First-principles data

| compound | symmetry | method | result |
|---|---|---|---|
| uzonite (tetraarsenic pentasulfide) | - | r2SCAN+D3(BJ) | cell volume 454.4 Å³; number of atoms in the cell 18 |
| gold(III) fluoride (AuF3) | R-3m | r²SCAN | cell volume V (hexagonal axes) 213.9 Å³; number of formula units Z 3; volume per atom 17.83 Å³ |
| AuHgPbSb2 | Cm | PET-MAD-S 1.6 (machine-learned potential) | unit cell volume (Z = 4) 559.6 Å³ |
| RbBe4As3 | P4/mmm | r²SCAN | unit cell volume (Z = 1) 144.5 Å³; volume per atom 18.06 Å³ |